DFT results

formula, space group, method, result
Pd2AuIn, Pmma, DFT-r2SCAN, energy above the ground-state hull 49 meV per atom; energy of cohesion 3.93 eV/atom; electronic DOS g(EF) 0.25 per eV per atom; Sommerfeld parameter γ from the bare DOS at EF 2.32 mJ/(mol K²); crystallographic density Dx 13.02 g/cm3; E_form (SOC) -0.429 eV/atom
Sr2AgAu4Sb3, "P-4m2, #115", r2SCAN+rVV10, energy above the ground-state hull 74 meV per atom; energy of cohesion 3.62 eV/atom; electronic DOS g(EF) 0.32 per eV per atom; Sommerfeld parameter γ from the bare DOS at EF 7.6 mJ/(mol K²); crystallographic density Dx 9.79 g/cm3; E_form (SOC) -0.554 eV/atom
CoNi2Zn, "Pmmm, #47", DFT-r2SCAN, energy above the ground-state hull 72 meV per atom; energy of cohesion 3.94 eV/atom; electronic DOS g(EF) 0.72 per eV per atom; Sommerfeld parameter γ from the bare DOS at EF 6.76 mJ/(mol K²); crystallographic density Dx 8.97 g/cm3
YTe, "P63/mmc, #194", r2SCAN+rVV10, energy above the ground-state hull 0.0 meV per atom; energy of cohesion 5.00 eV/atom; electronic DOS g(EF) 0.40 per eV per atom; Sommerfeld parameter γ from the bare DOS at EF 1.88 mJ/(mol K²); crystallographic density Dx 6.20 g/cm3; E_form (SOC) -1.569 eV/atom
SrTi2Bi2O, "P4/mmm, #123", DFT-r2SCAN, energy above the ground-state hull 22 meV per atom; energy of cohesion 4.45 eV/atom; electronic DOS g(EF) 0.19 per eV per atom; Sommerfeld parameter γ from the bare DOS at EF 2.70 mJ/(mol K²); crystallographic density Dx 7.37 g/cm3; E_form (SOC) -1.342 eV/atom
SrYPt2Zn2, "P-3m1, #164", DFT-r2SCAN, energy above the ground-state hull 21 meV per atom; energy of cohesion 4.26 eV/atom; electronic DOS g(EF) 0.69 per eV per atom; Sommerfeld parameter γ from the bare DOS at EF 9.72 mJ/(mol K²); crystallographic density Dx 8.85 g/cm3; E_form (SOC) -0.867 eV/atom
YPdGe3, "Cmmm, #65", DFT-r2SCAN, energy above the ground-state hull 59 meV per atom; energy of cohesion 4.56 eV/atom; electronic DOS g(EF) 0.24 per eV per atom; Sommerfeld parameter γ from the bare DOS at EF 2.85 mJ/(mol K²); crystallographic density Dx 7.01 g/cm3
Rb4NaCe3S8, "R-3m, #166", r2SCAN+rVV10, energy above the ground-state hull 14 meV per atom; energy of cohesion 4.52 eV/atom; electronic DOS g(EF) 0.92 per eV per atom; Sommerfeld parameter γ from the bare DOS at EF 34.6 mJ/(mol K²); crystallographic density Dx 3.81 g/cm3
SrIrGa, "P4/nmm, #129", DFT-r2SCAN, energy above the ground-state hull 0.0 meV per atom; energy of cohesion 4.53 eV/atom; electronic DOS g(EF) 0.12 per eV per atom; Sommerfeld parameter γ from the bare DOS at EF 0.87 mJ/(mol K²); crystallographic density Dx 8.12 g/cm3; E_form (SOC) -0.588 eV/atom
YSc5Cu6, Immm, DFT-r2SCAN, energy above the ground-state hull 15 meV per atom; energy of cohesion 4.22 eV/atom; electronic DOS g(EF) 0.63 per eV per atom; Sommerfeld parameter γ from the bare DOS at EF 17.8 mJ/(mol K²); crystallographic density Dx 5.47 g/cm3
Sc2CrRu5B2, "P4/mbm, #127", DFT-r2SCAN, energy above the ground-state hull 0.0 meV per atom; energy of cohesion 6.04 eV/atom; electronic DOS g(EF) 0.61 per eV per atom; Sommerfeld parameter γ from the bare DOS at EF 14.4 mJ/(mol K²); crystallographic density Dx 8.66 g/cm3
YbThGe2O7, C2, DFT-r2SCAN, energy above the ground-state hull 131 meV per atom; energy of cohesion 5.96 eV/atom; electronic DOS g(EF) 0.30 per eV per atom; Sommerfeld parameter γ from the bare DOS at EF 7.7 mJ/(mol K²); crystallographic density Dx 6.73 g/cm3; E_form (SOC) -2.723 eV/atom
Mg3Ag3Au2, Pmmm, DFT-r2SCAN, energy above the ground-state hull 43 meV per atom; energy of cohesion 2.90 eV/atom; electronic DOS g(EF) 0.27 per eV per atom; Sommerfeld parameter γ from the bare DOS at EF 5.04 mJ/(mol K²); crystallographic density Dx 9.35 g/cm3; E_form (SOC) -0.331 eV/atom
NaSnS2, "R-3m, #166", DFT-r2SCAN, energy above the ground-state hull 90 meV per atom; energy of cohesion 3.37 eV/atom; electronic DOS g(EF) 0.58 per eV per atom; Sommerfeld parameter γ from the bare DOS at EF 5.48 mJ/(mol K²); crystallographic density Dx 3.89 g/cm3; E_form (SOC) -0.801 eV/atom
HfPt5Au2, "I4/mmm, #139", DFT-r2SCAN, energy above the ground-state hull 37 meV per atom; energy of cohesion 5.76 eV/atom; electronic DOS g(EF) 0.58 per eV per atom; Sommerfeld parameter γ from the bare DOS at EF 10.88 mJ/(mol K²); crystallographic density Dx 19.71 g/cm3; E_form (SOC) -0.542 eV/atom
Ca5AgAu2, "I4/mcm, #140", DFT-r2SCAN, energy above the ground-state hull 0.0 meV per atom; energy of cohesion 3.09 eV/atom; electronic DOS g(EF) 0.59 per eV per atom; Sommerfeld parameter γ from the bare DOS at EF 11.04 mJ/(mol K²); crystallographic density Dx 5.10 g/cm3; E_form (SOC) -0.579 eV/atom
MgPt7Bi2P2, "I4/mmm, #139", DFT-r2SCAN, energy above the ground-state hull 0.0 meV per atom; energy of cohesion 4.96 eV/atom; electronic DOS g(EF) 0.45 per eV per atom; Sommerfeld parameter γ from the bare DOS at EF 12.7 mJ/(mol K²); crystallographic density Dx 13.74 g/cm3; E_form (SOC) -0.504 eV/atom
Nb6CrRu5, Cmmm, DFT-r2SCAN, energy above the ground-state hull 66 meV per atom; energy of cohesion 6.34 eV/atom; electronic DOS g(EF) 1.02 per eV per atom; Sommerfeld parameter γ from the bare DOS at EF 28.9 mJ/(mol K²); crystallographic density Dx 9.91 g/cm3
LaYCuZn, "P4mm, #99", DFT-r2SCAN, energy above the ground-state hull 33 meV per atom; energy of cohesion 3.61 eV/atom; electronic DOS g(EF) 0.74 per eV per atom; Sommerfeld parameter γ from the bare DOS at EF 6.96 mJ/(mol K²); crystallographic density Dx 6.32 g/cm3
WMo5, "Cmmm, #65", DFT-r2SCAN, energy above the ground-state hull 5 meV per atom; energy of cohesion 6.02 eV/atom; electronic DOS g(EF) 0.52 per eV per atom; Sommerfeld parameter γ from the bare DOS at EF 7.38 mJ/(mol K²); crystallographic density Dx 11.71 g/cm3; E_form (SOC) 0.007 eV/atom
Pd13Zn2, "P-1, #2", DFT-r2SCAN, energy above the ground-state hull 14 meV per atom; energy of cohesion 3.93 eV/atom; electronic DOS g(EF) 1.15 per eV per atom; Sommerfeld parameter γ from the bare DOS at EF 40.8 mJ/(mol K²); crystallographic density Dx 11.39 g/cm3
Ba6RhPtAg, P-31c, DFT-r2SCAN, energy above the ground-state hull 20 meV per atom; energy of cohesion 3.29 eV/atom; electronic DOS g(EF) 0.55 per eV per atom; Sommerfeld parameter γ from the bare DOS at EF 11.61 mJ/(mol K²); crystallographic density Dx 4.97 g/cm3; E_form (SOC) -0.362 eV/atom
Zr3ON, R-3, DFT-r2SCAN, energy above the ground-state hull 38 meV per atom; energy of cohesion 6.89 eV/atom; electronic DOS g(EF) 0.50 per eV per atom; Sommerfeld parameter γ from the bare DOS at EF 5.85 mJ/(mol K²); crystallographic density Dx 6.99 g/cm3
Nb2FeGe2, "C2/m, #12", DFT-r2SCAN, energy above the ground-state hull 132 meV per atom; energy of cohesion 5.33 eV/atom; electronic DOS g(EF) 0.42 per eV per atom; Sommerfeld parameter γ from the bare DOS at EF 4.95 mJ/(mol K²); crystallographic density Dx 8.33 g/cm3